formula	symmetry	theory	result
NiAu3In2	P-3m1	r²SCAN	unit cell volume 105.9 Å³; number of atoms in the cell 6
Ba2SiNbS6	P-3m1	PBEsol	conventional cell volume 218.6 Å³; number of atoms in the cell 10
LiZrNiIn	P4/nmm	SG4	conventional cell volume 131.9 Å³; number of formula units Z 2
BaAl2Sb2	R-3m	r²SCAN+rVV10	unit cell volume (hexagonal axes) 471.9 Å³; number of formula units Z 3; volume per atom 31.46 Å³
MnCoPdNi	Pmm2	PBE	unit cell volume 51.29 Å³; number of atoms in the cell 4
K2SrWO5	C2	r²SCAN	conventional cell volume 649.1 Å³; number of formula units Z 4
Al2In2GaP3As2	Pm	PBEsol	unit cell volume 464.7 Å³; number of formula units Z 2; volume per atom 23.24 Å³
Cu2Au7Zn3	P-62m	PET-OMAD-S (machine-learned potential)	unit cell volume (12 atoms) 185.8 Å³; volume per atom 15.48 Å³
Ba4OI6	P63mc	r²SCAN+rVV10	unit-cell volume 863.9 Å³; number of formula units Z 2
CuAg4In	P4/mmm	r²SCAN	volume of the conventional unit cell (Z = 1) 103.3 Å³
ordered Ba0.5Sr0.5TiO3	Amm2	MACE-MPA-0 (machine-learned potential)	unit cell volume (20 atoms) 257.6 Å³
cubic rhenium(VI) oxide	-	PBE	cell volume (Z = 1) 53.80 Å³